Calculated properties

According to PET-OMat-S+D3(BJ) (machine-learned potential), Cu2WS2Se2 in Fmm2, No. 42 has a conventional cell volume of 598.8 Å³ and a number of formula units Z of 4.

According to PET-OMat-S (machine-learned potential), MnNi4Co5 in P3m1 has a conventional cell volume of 107.9 Å³ and a number of formula units Z of 1.

According to r2SCAN, ScAl3N4 in Pmm2, No. 25 has a conventional cell volume (8 atoms) of 90.88 Å³.

According to PET-OMAD-S (machine-learned potential), HfZrAu4 in C2/m, No. 12 has a conventional cell volume of 216.8 Å³ and a number of formula units Z of 2.

According to r2SCAN, Ti3N in P6322, No. 182 has a conventional cell volume (Z = 2) of 110.2 Å³.

At the r2SCAN level, Pb4Bi2O in I4/mmm, No. 139 shows a conventional cell volume (Z = 2) of 412.3 Å³.

At the r2SCANh level, CaCuTeF in P4/nmm, No. 129 shows a conventional cell volume (8 atoms) of 150.7 Å³.

According to r2SCAN+D3(BJ), NbV3O10 in Pm has a conventional cell volume of 176.7 Å³ and a number of atoms in the cell of 14.

At the RPBE level, Cd2AsCl in R3m, No. 160 (remark: doubtful: it relaxed to a cell whose proportions differ from the given one's by over 8%) shows a conventional cell volume (hexagonal axes, 12 atoms) of 421.5 Å³ and a volume per atom of 35.13 Å³.

According to PBEsol, Cd3Zn4SSe6 in Cm, No. 8 has a conventional cell volume (Z = 2) of 678.4 Å³.

At the PBEsol level, CuBiTe in Pmn21, No. 31 shows a conventional cell volume (Z = 2) of 147.2 Å³.

At the r2SCAN level, Fe3Pd8 in Cmmm shows a conventional cell volume of 630.1 Å³ and a number of formula units Z of 4.